Computed values

When Li5Hf2F13 in C2/m is calculated with HSE06, the theoretical band gap is 9.32 eV.
When CsAlTiO4 in Pna21 is calculated with HSE06, the theoretical band gap is 6.37 eV.